Simulation summary

Task: estimate the DFT (PBEsol) result for orthorhombic Hf4Cu4Sn2Si2As3P (Fmm2, #42).
Answer: cell volume V (64 atoms) 1044 Å³

Q: What does r2SCAN meta-GGA give for cubic Cs2GeF6 (Fm-3m, #225)?
A: The volume of the conventional unit cell is 723.2 Å³, the number of formula units Z is 4 and the volume per atom is 20.09 Å³.